{"compound": "C6H6Br2", "space_group": "P3_221, trigonal", "method": "r2SCAN+rVV10", "Bader partial charge averaged over C sites [e]": -0.05, "Bader partial charge averaged over H sites [e]": 0.07, "Bader partial charge averaged over Br sites [e]": -0.06}
{"compound": "1T-SnSe2", "space_group": "P-3m1", "experimental value": "band gap = 1.02 eV", "method": "HSE06", "calculated band-gap energy [eV]": 1.28}
{"compound": "glassy Hf0.57Al0.43O0.714N0.714", "method": "r2SCAN+rVV10", "remark": "a learned potential made the glass", "average Born effective charge of Al [e]": 2.90, "average Born effective charge of Hf [e]": 4.63, "average Born effective charge of N [e]": -2.98, "average Born effective charge of O [e]": -2.43}
{"compound": "C23H13Cl2NO", "space_group": "P-1, triclinic", "method": "r2SCAN + spin-orbit coupling", "valence-band spin splitting [meV]": 0.00, "valence-band spin-splitting strength αv [eV Å]": 0.00, "spin splitting ΔCB [meV]": 0.00, "spin-splitting coefficient αCB [eV Å]": 0.00}
{"compound": "scheelite-type strontium chromate(VI)", "system": "La_Sr center, under the most favorable growth conditions for the defect", "method": "r2SCAN with HSE06 band edges", "remark": "further charges may be stable", "defect formation energy at mid-gap [eV]": -0.90}
{"compound": "Cs2Hg6S7", "space_group": "P4_2nm, tetragonal", "method": "LAK", "E_f [eV atom⁻¹]": -0.42}
{"compound": "Sc3TiO", "space_group": "Pm-3m, cubic", "system": "fixed Sc3SnO cell", "method": "MGGAC", "average DOS within approximately ±0.2 eV of the Fermi level [states/eV per atom]": 0.784, "near-EF spin polarization [%]": -39.20}
{"compound": "V2Mo3Cr", "space_group": "Cmmm", "method": "r2SCAN", "hyperbolic bandwidth [eV]": 0.00, "avg. Im ε_inter for λ from 800 to 2500 nm": 38}
{"compound": "Ba4Pt", "space_group": "P2/m", "method": "PBEsol", "a [angstrom]": 7.341, "lattice parameter b [angstrom]": 4.548, "length of lattice vector c [angstrom]": 7.563, "density ρ [g cm⁻³]": 4.896, "average nearest-neighbor distance [angstrom]": 3.046, "conventional unit cell angle β [°]": 91.01}
{"compound": "MnPO4", "space_group": "C2/c", "method": "r2SCAN+U", "maximum local moment m_max [Bohr magnetons]": 3.32, "spontaneous magnetization [T]": 0.70, "energy gain of the FM state over the most stable alternative spin configuration [meV per magnetic atom]": 5}
{"compound": "rutile ruthenia", "system": "-2% equibiaxial strain in (001)", "method": "r2SCAN", "average DOS within approximately ±0.2 eV of the Fermi level [states/eV per atom]": 0.476, "ΔE vs. the undeformed cell [meV atom⁻¹]": 12.44, "average in-plane stress (tensile positive) [GPa]": -9.614}
{"compound": "ScZrMoO6", "space_group": "P42nm", "method": "HSE06", "magnitude of the largest Mo magnetic moment within atomic spheres [Bohr magnetons]": 0.53}
{"compound": "C26H18Br2N2Ni", "space_group": "P-1", "method": "r2SCAN+rVV10", "calculated band-gap energy [eV]": 2.11}
{"compound": "CaSnI4", "space_group": "C2/m, monoclinic", "method": "HSE06", "calculated band-gap energy [eV]": 2.80}
{"compound": "cubic indium digermanate", "system": "-1.5% equibiaxial strain in (111)", "experimental value": "unstrained In2Ge2O7 (C2/m): band gap = 4.43 eV", "method": "PBE0", "calculated minimum vertical band gap [eV]": 4.043}
{"compound": "Y3Zn4Si2", "space_group": "C2/m, monoclinic", "method": "r2SCAN", "stiffness coefficient c46 [GPa]": -1.5}
{"compound": "Ti6Sn2N", "space_group": "P-3m1, trigonal", "method": "r2SCAN", "elastic shear modulus [GPa]": 43, "E [GPa]": 117}
{"compound": "hafnium(IV) oxide", "space_group": "Pca2_1, orthorhombic", "system": "(Y_Hf + La_Hf) complex", "method": "PBE0", "remark": "the host may rearrange around La_Hf–Y_Hf(+2); the host may rearrange around La_Hf(+1); the host may rearrange around Y_Hf(+1)", "binding energy of the complex for La_Hf• + Y_Hf• → (La_Hf-Y_Hf)•• (positive = bound) [eV]": 0.69}
{"compound": "antimony arsenide", "space_group": "P2/m, monoclinic", "method": "r2SCAN+rVV10", "E_f [eV atom⁻¹]": 0.01}
{"compound": "CoNi3Cu", "space_group": "R3m, rhombohedral", "method": "r2SCAN", "atomic volume [A^3/atom]": 10.7}
{"compound": "TiTa2AlC2", "space_group": "P63/mmc", "method": "r2SCAN", "maximum ρλ over the transport axes [×10⁻¹⁶ Ω m²]": 47.3}
{"compound": "kravtsovite (PdAg2S)", "method": "r2SCAN", "CIE L*": 69, "CIELAB a* (+ red, − green)": -1, "colour coordinate b*": -1, "chroma C*": 2}
{"compound": "(010) Ag2GeTe3 surface", "space_group": "Cmc2_1, orthorhombic", "system": "t_film = 7.6 Å", "method": "HSE06", "calculated minimum vertical band gap [eV]": 1.430}
{"compound": "HgTaHS2", "space_group": "R3m, rhombohedral", "method": "r2SCAN+rVV10", "density ρ [g cm⁻³]": 8.34, "energy relative to the most stable decomposition products [meV atom⁻¹]": 24, "cohesive energy of the solid [eV atom⁻¹]": 4.30}